When monoclinic Al₃B₃N₄As₂ (space group Cm, No. 8) is calculated with LDA, the conventional cell volume is 326.8 Å³ and the number of formula units Z is 2. When orthorhombic LuOs₂B₃ (space group Cmcm, No. 63) is calculated with r2SCAN, the conventional cell volume (24 atoms) is 265.9 Å³. We ran r2SCAN on hexagonal Lu₃Al (space group P6₃/mmc, No. 194) and found that its conventional cell volume (8 atoms) is 197.0 Å³. We ran r2SCAN on tetragonal double perovskite Sr₂GaSbO₆ and found that its conventional cell volume is 244.0 Å³, its number of atoms in the cell is 20 and its volume per atom is 12.20 Å³.